Computed values

| Formula | Symmetry | Functional | Volume [Å³ per atom] |
|---|---|---|---|
| cubic antiperovskite Mg3PN | - | r²SCAN | 14.3 |
| NpTl2O2Cl4 | C2/m | r2SCAN+U | 25.7 |
| C8H13NO3 | P-1 | r2SCAN+rVV10 | 8.0 |
| TiCrIrGa intermetallic | F-43m | r²SCAN | 14.1 |
| wolframite-type gallium tantalate | - | HSE06 | 10.6 |
| In2Bi2S3O3 | P1 | MACE-MPA-0 (machine-learned potential) | 20.5 |
| In2SeS2 | I41md | r2SCAN+rVV10 | 30.2 |
| titanium iridium boride (TiIr3B4) | P63/m | r²SCAN | 10.5 |
| LaHf3As4 | P63/mmc | r2SCAN+rVV10 | 21.7 |
| Zr7Zn | P4/mmm | r²SCAN | 22.0 |
| Zr2Pd2Ag2InAl | P-4m2 | r²SCAN | 17.8 |
| Sr4Zn3Ga intermetallic | Pmm2 | r²SCAN | 31.2 |